## tetragonal Cs2TlNiOF5 (space group I4mm)
r²SCAN+U results
AFM–PM transition temperature T_N: 35 K
mean-field ordering temperature: 46 K
paramagnetic Curie temperature θ_p: -51 K
bandwidth of spin-wave excitations: 12 meV
maximum magnon velocity v_max: 7.9 km/s
minimum spin-wave velocity: 5.8 km/s

## tetragonal Y2Rh4Ge3Sb (space group P-4m2)
r2SCAN results
heat of formation: -0.86 eV/atom

## cubic YPd3(111) on a hexagonal lithium arsenide (0001) substrate
r²SCAN+rVV10 results
remark: this method failed a lab check: work of separation
work per unit area to separate the interface into two free surfaces: 1.19 J m-2

## triclinic C10H12N4O5S (space group P1)
r2SCAN results
r²SCAN energy gap without spin-orbit interaction: 3.40 eV